Formula, Space group, Case, Theory, Remark, Result
tetragonal germanium(II) sulfide, I4/m, -, r2SCAN+rVV10 shifted to the HSE06 gap, -, calculated absorption edge offset above Eg 0.39 eV; direct absorption edge (α = 10 μm⁻¹) 2.62 eV; optical absorption coefficient for vertical transitions at a wavelength of 589 nm 0.00 per μm; limiting efficiency of a 0.5-micrometre-thick solar cell based on the direct absorption spectrum 13.7 %
tetragonal PdNiCaAs2, I-4m2, -, r²SCAN, -, volume-normalised absorption cross-section of a small spherical particle in water over 400–700 nm 21 μm²/μm³; volume-normalised absorption cross-section of a small spherical particle in water over 700–1350 nm 8.5 μm²/μm³
monoclinic Pt4Rh3Cr2, C2/m, -, r²SCAN, -, highest-frequency Cr NQR line 0.346 MHz
TiNiPtGa, I-4m2, -, r²SCAN, -, magnetization 0.21 T; degree of spin polarisation at the Fermi energy 16 %
monoclinic PbMgBr4, P2/m, "Sb atom occupying a Pb lattice site, 1 in 4", MS0, doubtful: it includes the strain energy of another functional's geometry, substitution energy E_sub 2.42 eV
BiCu3O2(SeO3)2Br, Pmmn, -, r2SCAN+rVV10, -, electron effective mass along a 1.4 m_e; me* along b 1.6 m_e; effective electron mass in the c direction 3.9 m_e
trigonal PbGe3C2, P3m1, -, PBEsol, -, average volume per atom 17.7 Å^3/atom
tetragonal IrMg2, I4/mcm, -, r²SCAN, -, "plasma frequency ωp 5.27 eV; vF,rms 6.81 ×10⁵ m/s; ρ0λ product 12.5 ×10⁻¹⁶ Ω m²; plasma frequency along the direction where it is lowest 4.46 eV; maximum plasma frequency 5.63 eV; electrical resistivity times electron mean free path (ρ·λ) for transport along the best axis 11.0 ×10⁻¹⁶ Ω m²"
a-Al0.87La0.13O1.5, -, -, r2SCAN+rVV10, a learned potential made the glass, mean Born charge of Al 2.73 e; mean Born charge of La 3.93 e; mean Born charge of O -1.92 e
orthorhombic AuCa2Ba, Cmcm, -, r²SCAN, -, total spin moment M_spin with spin–orbit coupling (SOC) 0.16 μB per formula unit
orthorhombic AmB4O7, Pmn21, -, r²SCAN, -, Am 6d orbital occupancy per atom 0.7; mean energy of the filled americium 6d states measured from the valence band edge -7.11 eV; Am 5f orbital occupancy per atom 7.0; mean energy of the filled americium 5f states measured from the valence band edge -0.16 eV; B 2p orbital occupancy per atom 0.8; mean energy of the filled boron 2p states measured from the valence band edge -10.04 eV
orthorhombic BeCdSe2, Pna21, "native Cd interstitial, in the growth that favours it most", r2SCAN with HSE06 band edges, -, "E_f(q = +2, EF = E_VBM) -0.38 eV; E_f(q = +1, EF = E_VBM) 1.46 eV; E_f(q = 0, EF = E_VBM) 3.62 eV; E_f(q = -1, EF = E_VBM) 6.40 eV; E_f(q = -2, EF = E_VBM) 9.25 eV"
BaB2HfO6, R-3, -, HSE06, -, calculated minimum direct energy gap 6.652 eV; directional harmonic mean hole mass ⟨1/mh*⟩⁻¹ 3.586 m_e; modulus of rigidity (Hill average) 43.21 GPa; Hill-averaged Young's modulus 113.1 GPa; elastic stiffness constant C11 251.1 GPa; elastic stiffness constant C12 70.68 GPa
tetragonal tantalum arsenide (001) contact on cubic Bi12GeO20(100), -, -, r2SCAN+rVV10 with HSE06 band edges, this method failed a lab check: a barrier's change between two metals on one substrate, hole Schottky barrier 2.33 eV
bixbyite yttrium sesquioxide, -, "Ba atom occupying an Y lattice site, site 8a at 0 0 0", DD-RSH-CAM, further charges may be stable, E(0/-1) - E_VBM 2.01 eV; E_CBM - E(0/-1) 5.05 eV
orthorhombic Cu2TlRbI4, I222, -, r2SCAN+rVV10, -, density-of-states mass of conduction electrons 6.0 m_e; conduction band effective density of states Nc at room temperature 3.7e+20 per cm³; CB1–CB2 separation 0.44 eV; hole effective mass mh* 4.6 m_e; density of states effective mass of holes 5.9 m_e; hole effective density of states (Nv) at room temperature 3.6e+20 per cm³